First-principles data

Within DFT (r2SCAN), Mn3Fe (space group P4/mmm) is found to have a net magnetization of 1.24 μB/atom.

Within r²SCAN+rVV10, trigonal In2AlP3 (space group P-3m1) (under biaxial strain of -3% in the (0001) plane) is found to have a near-Fermi-level density of states (DOS, window half-width ≈ 0.2 eV) of 0.430 states/eV per atom, an E(ε) − E(0) of 17.60 meV per atom and a mean biaxial stress (tension positive) of -5.143 GPa.

Within PBEsol+D3(BJ)-ATM, Mg4TeSe3 (space group Pm-3m) (-2% biaxial strain in the (111) plane) is found to have a V/N of 20.4 Å³/atom.

Within DFT (r2SCAN), monoclinic CaMg2Al2N4 (space group Cm) (at 600 kelvin) is found to have a wavenumber below which vibrational modes carry 50% of the heat current of 115 cm-1 and a wavenumber below which vibrational modes carry 90% of the heat current of 389 cm-1.

Within hybrid DFT (HSE06), rhombohedral BaRuF6 (space group R-3m) is found to have an optical permittivity ε_opt of 2.57, a refractive index of 1.60, a refractive index anisotropy (Δn) of 0.048, a reflectance R (hν < Eg) of 0.054 and an electronic polarisability of 9.57 Å³ per formula unit.

Within r²SCAN+rVV10, tetragonal LaInAs (space group P4/nmm) is found to have an ωp of 4.64 eV, a root mean square (RMS) electron velocity on the Fermi surface of 8.76 ×10⁵ m/s, a figure of merit ρ0λ of 22.5 ×10⁻¹⁶ Ω m², an ωp,min of 2.18 eV, an ωp,max of 5.47 eV and a resistivity scaling figure of merit ρλ for the best axis of 16.8 ×10⁻¹⁶ Ω m².

Sn on Zn's site in Ag2ZnSnS4 (space group I-42m) was studied in r²SCAN with HSE06 band edges, where its unpaired-electron count n_unp at a net charge of +2 equals 0.00, its unpaired-electron count n_unp at a net charge of +1 equals 1 and its unpaired-electron count n_unp at a net charge of 0 equals 0.00.

Si substituting for Ge (8-fold site) in Sr5Ge3 (space group I4/mcm) (1 in 12) was studied in DFT (r2SCAN), where its substitution energy equals 0.58 eV.

L12 UAl3 (under uniaxial strain of +1.5% in the [001] direction) was studied in DFT-PBEsol (remark: not the ground state; without LO-TO splitting), where its highest phonon wavenumber at q = 0 (without LO–TO splitting) equals 287 cm-1.

Within DFT (r2SCAN), orthorhombic YPt2In (space group Amm2) is found to have a DOS at EF of 0.31 per eV per atom.

A V_O (q = 0) center in monoclinic Ba2Cu2O3 (space group C2/m) (Wyckoff 2a, (x, y, z) = (0, 0, 0), O-rich chemical potentials) was studied in DFT (r2SCAN), where its unrelaxed defect formation energy equals 5.31 eV and its change in net magnetic moment equals 0.0 μB.

A nearest-neighbor Al_Sc–F_O pair in cubic Sc2O3 (space group Ia-3) was studied in hybrid DFT (HSE06), where its ε(+/0) − Ev equals 5.35 eV, its Ec − ε(+/0) equals 0.35 eV, its ε(0/-) − Ev equals 5.40 eV and its Ec − ε(0/-) equals 0.29 eV.

Within r²SCAN and r²SCAN+rVV10, BiAsS3 (space group Pnma) is found to have an optical permittivity ε_opt of 12.7, a phonon contribution to the static permittivity of 82.8, a refractive index of 3.56, a refractive index anisotropy (Δn) of 0.791, a reflectance R (hν < Eg) of 0.316 and an electronic polarisability of 22.3 Å³ per formula unit.

Within PET-MAD-S 1.6 (machine-learned potential), orthorhombic Be2Cd3SSe4 (space group Imm2) is found to have a bulk modulus B0 of 57 GPa.

The (101) surface plane of tetragonal Ti4NiZn (space group P4/mmm) (film thickness 11.4 Å) was studied in r²SCAN+rVV10 (remark: doubtful: it includes the strain energy of another functional's geometry), where its surface energy σ equals 2.49 J/m^2.

rhombohedral K2PuPd3H12 (space group R-3m) was studied in DFT (r2SCAN), where its DOS at EF equals 0.18 per eV per atom.